DFT results

## MgSc6Te8 (space group Fm-3m)
r²SCAN+rVV10 results
Mg-site Vzz: 0.00 ×10²¹ V/m²
Sc-site Vzz: -0.24 ×10²¹ V/m²
EFG asymmetry parameter η at the Sc site: 0.81
unsigned quadrupole coupling constant (QCC) of Sc: 1.29 MHz
highest-frequency Sc NQR line: 0.256 MHz

## BaScMg2 (space group P4/mmm)
r²SCAN results
net magnetization: 0.031 T
P(EF): -11 %